DFT results

C3 Hf2 N1 V2 [C2/m] / HSE06 / unit-cell volume 166.2 Å³ / number of formula units Z 2
Mg1 Pb2 S1 Se2 [Imm2] / TM / unit-cell volume (Z = 2) 300.7 Å³ / volume per atom 25.06 Å³
Al1 Fe2 Si1 [P4/mmm] / HSE06 / unit-cell volume 42.41 Å³ / number of formula units Z 1
Hf2NbMo2C4H [C2/m] / PBEsol / unit-cell volume 218.2 Å³ / number of atoms in the cell 20
calcite-type MnCO₃ / r2SCANh / unit-cell volume (hexagonal axes) 305.7 Å³ / number of atoms in the cell 30
Ba2 Se1 Te1 [R3̄m] / HSE06 / unit-cell volume (hexagonal axes) 478.5 Å³ / number of formula units Z 3
As1 Ba6 P2 [C2/m] / r2SCAN+rVV10 / unit-cell volume (18 atoms) 885.1 Å³
Fe1 Ir2 Ta1 [I4̄m2] / LDA (remark: not the ground state; doubtful) / unit-cell volume (8 atoms) 109.4 Å³
Ta2TiCN2 [Cm] / vdW-DF / unit-cell volume (24 atoms) 283.0 Å³
Ag2 Ge1 Te3 [Imm2] / SevenNet-0 (machine-learned potential) / unit-cell volume 388.9 Å³ / number of atoms in the cell 12
gittinsite (CaZrSi₂O₇) / LDA / unit-cell volume (Z = 2) 264.2 Å³ / volume per atom 12.01 Å³
Nb1 O6 Pb2 Sb1 [Pmm2] / r²SCAN / unit-cell volume (Z = 1) 166.1 Å³